Computed values

Formula, Symmetry, Method, Compression modulus [GPa], lab value
BaCd2P2, P-3m1, r2SCAN+rVV10, 59, -
Ta2WO6, P42/mnm, r2SCAN+U, 238, -
Ti8C3N2, C2/m, r2SCAN, 181, -
Ba3Y2WO9, P-3m1, r2SCAN, 132, -
Mg3Zn7Al2, R-3m, r2SCAN, 74, -
MnRh2Sn, I4/mmm, SevenNet-0 (machine-learned potential), 166, -
κ-Ga2O3, Pna21, r2SCAN, 201, "Ga2O3 (β, C2/m): bulk modulus 185 GPa (single crystal)"
SrRh2(SeO3)4, P2/m, r2SCAN, 65, -
Ra4SbP3H4, R3m, PBEsol, 30, -
Nb6VAl, Pm-3, PET-MAD-S 1.6 (machine-learned potential), 141, -
IrPdIn2, P4/mmm, r2SCAN+rVV10, 170, -
TaCo4Al3, I4/mmm, r2SCAN, 198, -